DFT results

Compound	Symmetry	System	Theory	κL [W/mK]	Isotopically pure κph [W/mK]	Lattice thermal conductivity at a grain size of 100 nm [W/mK]	Thermal diffusivity α (lattice only) [mm²/s]	Constant-volume volumetric heat capacity ρc_v [MJ/(m³ K)]	Anharmonic linewidth/frequency (heat-capacity-weighted, %)
Ba5SrTe6	C2/m, monoclinic	at 300 K	r2SCAN+rVV10	5.8	5.9	4.0	6.0	0.97	0.90